Simulation summary

Q: What does DFT (r2SCAN) give for hexagonal LaScNi4Ga2 in No. 187?
A: The unit cell volume (8 atoms) is 129.2 Å³ and the volume per atom is 16.15 Å³.

Task: estimate the MACE-MPA-0 (machine-learned potential) result for rhombohedral Ti3NiS6 in No. 148.
Answer: unit-cell volume (hexagonal axes) 512.7 Å³ and number of formula units Z 3

Task: estimate the DFT (LDA) result for Ti5Te4 in I4/m.
Answer: unit-cell volume 368.7 Å³, number of formula units Z 2 and volume per atom 20.48 Å³

Task: estimate the DFT (r2SCAN) result for YOsGa2 in P63/mmc.
Answer: volume of the unit cell 152.2 Å³ and number of formula units Z 2

Task: estimate the DFT (PBEsol) result for tetragonal CuSe in No. 131.
Answer: unit cell volume (Z = 2) 83.38 Å³ and volume per atom 20.84 Å³

Q: What does DFT (PBEsol) give for rhombohedral CuHfNS in No. 166?
A: The volume of the unit cell (hexagonal axes) is 327.4 Å³ and the number of formula units Z is 6.

Q: What does r2SCAN+rVV10 give for monoclinic CsGeCl3 in No. 14?
A: The cell volume is 644.0 Å³ and the number of formula units Z is 4.

Q: What does HISS give for cubic MgLu2Zn in No. 225?
A: The unit cell volume (16 atoms) is 378.1 Å³.

Q: What does DFT (PBEsol) give for Hg5S3Te2 in I-4m2?
A: The unit cell volume is 575.3 Å³ and the number of formula units Z is 2.

Task: estimate the rVV10 result for Re in Fm-3m.
Answer: unit cell volume (4 atoms) 61.69 Å³

Task: estimate the DFT (r2SCAN) result for tetragonal BaMgAsH in No. 129.
Answer: volume of the unit cell (Z = 2) 185.2 Å³

Q: What does EAM (force field) give for PtNi6Al in P4/mmm?
A: The unit cell volume (Z = 1) is 93.85 Å³ and the volume per atom is 11.73 Å³.

Task: estimate the DFT (PBEsol) result for kotulskite (PdTe) in P63/mmc.
Answer: conventional cell volume (4 atoms) 84.09 Å³

Task: estimate the DFT (r2SCAN) result for orthorhombic YBO3 in No. 63.
Answer: conventional cell volume (60 atoms) 654.6 Å³

Q: What does PET-OMat-S+D3(BJ) (machine-learned potential) give for Ga4Se3S in Cm?
A: The cell volume V is 379.3 Å³ and the number of formula units Z is 2.

Task: estimate the DFT (r2SCAN) result for Ba3Si6O9N4 in P3.
Answer: unit cell volume 309.8 Å³ and number of atoms in the cell 22

Task: estimate the PET-OMAD-S (machine-learned potential) result for Ti2N in R-3m.
Answer: unit-cell volume (hexagonal axes) 109.1 Å³, number of formula units Z 3 and volume per atom 12.12 Å³

Task: estimate the SevenNet-0 (machine-learned potential) result for orthorhombic InGaNSb in No. 31.
Answer: cell volume (Z = 2) 165.3 Å³ and volume per atom 20.67 Å³

Q: What does DFT (LDA) give for tetragonal Nb2HfCN2 in No. 139?
A: The unit cell volume (Z = 2) is 129.9 Å³.

Task: estimate the r2SCAN+rVV10 result for monoclinic Cu3In2GaSe6 in No. 5.
Answer: cell volume V (48 atoms) 1117 Å³

Task: estimate the DFT (PBEsol) result for La4Te3S5 in P2.
Answer: unit cell volume 303.7 Å³ and number of atoms in the cell 12

Q: What does r2SCAN+rVV10 give for cubic YRhTe in No. 216?
A: The conventional cell volume (12 atoms) is 271.6 Å³.

Task: estimate the DFT (r2SCAN) result for perovskite KMgF3.
Answer: volume of the conventional unit cell (Z = 1) 62.60 Å³

Q: What does MS-B86bl give for InAlP2 in C2/m?
A: The unit-cell volume is 147.9 Å³, the number of formula units Z is 2 and the volume per atom is 18.49 Å³.

Task: estimate the SevenNet-l3i5 (machine-learned potential) result for orthorhombic NiSn in No. 62 (remark: doubtful: it relaxed to a cell whose proportions differ from the given one's by over 8%).
Answer: unit cell volume 132.0 Å³ and number of atoms in the cell 8

Task: estimate the MACE-MPA-0 (machine-learned potential) result for CsCoBr3 in P63/mmc.
Answer: unit-cell volume (Z = 2) 341.8 Å³

Task: estimate the r2SCAN+U result for monoclinic Ni3HfO5 in No. 8.
Answer: conventional cell volume 190.4 Å³ and number of formula units Z 2

Q: What does sX-LDA give for rhombohedral CdScAsS in No. 160?
A: The unit cell volume (hexagonal axes) is 313.4 Å³ and the number of formula units Z is 3.

Task: estimate the BEEF-vdW result for tetragonal Bi3O4Cl in No. 123.
Answer: cell volume V 147.2 Å³, number of atoms in the cell 8 and volume per atom 18.39 Å³

Task: estimate the DFT (r2SCAN) result for tetragonal BaSr3Nb2Mo2O12 in No. 85.
Answer: cell volume V (40 atoms) 527.6 Å³

Task: estimate the DFT (PBEsol) result for RhIrAl2 in P4/mmm.
Answer: volume of the conventional unit cell (4 atoms) 53.02 Å³

Q: What does DFT (r2SCAN) give for cubic VFeBi in No. 216?
A: The unit cell volume is 229.9 Å³, the number of atoms in the cell is 12 and the volume per atom is 19.16 Å³.